| crystal | space group | case | method | frequency at the top of the magnon spectrum at 300 K [THz] | highest-energy magnon linewidth at 300 K [THz] | T_N used for spin dynamics [K] |
|---|---|---|---|---|---|---|
| RuFeO<sub>4</sub> | #109 | couplings: orders-hse06, transition: Néel, kelvin: 300 | UppASD on a fit to orders in HSE06 | 22.1 | 2.1 | 604 |